| compound | space group | case | theory | remark | result |
|---|---|---|---|---|---|
| orthorhombic potassium chlorosulfonate | Pnma, no. 62 | - | r²SCAN | - | formation enthalpy -1.61 eV/atom |
| Rb3TbF6 | I4/mmm | (211) surface | r²SCAN | perhaps lowered by a distortion | surface formation energy 0.09 J/m2 |
| Ta2MnPt9 | P4/mmm | - | rSCAN | - | electronic density of states near the Fermi level (within about 0.4 eV) 0.341 states/eV per atom; spin polarisation near the Fermi level -1.38 %; largest on-site spin moment 4.259 μB |
| Ba3CaSn2O6 | P-3m1 | - | r²SCAN | - | linear strain along a (%) per 1% increase in volume 0.34; linear strain along c (%) per 1% increase in volume 0.32 |
| ScCdIn2 | P4/mmm | - | r²SCAN | - | net magnetic moment μ 0.00 Bohr magnetons per atom |
| orthorhombic Ti3Ga2Sn | Cmmm, no. 65 | - | r²SCAN | - | 5s orbital population per Sn atom (occupied states) 1.3; occupied Sn 5s band centre relative to E_F -8.40 eV; 5p orbital population per Sn atom (occupied states) 2.9; occupied Sn 5p band centre relative to E_F -3.72 eV |
| Ta2VS6 | Cm | - | r²SCAN+rVV10 | - | zz component of the Ta electric-field-gradient tensor in its principal axis system -22.6 ×10²¹ V/m²; η_Q(Ta) 0.04; absolute value of eQV_zz/h at the tantalum nucleus 1731 MHz; highest nuclear quadrupole resonance frequency of tantalum 371 MHz; zz component of the V electric-field-gradient tensor in its principal axis system -3.73 ×10²¹ V/m²; η_Q(V) 0.03 |
| InAs/Ga0.3125Al0.6875Sb heterojunction, pseudomorphic on InAs(001) | - | - | HSE06 + spin-orbit coupling | - | conduction-band offset (Ga0.3125Al0.6875Sb minus InAs) 1.362 eV; valence-band offset (InAs minus Ga0.3125Al0.6875Sb) -0.363 eV; theoretical energy gap of InAs 0.300 eV; theoretical energy gap of Ga0.3125Al0.6875Sb 1.298 eV |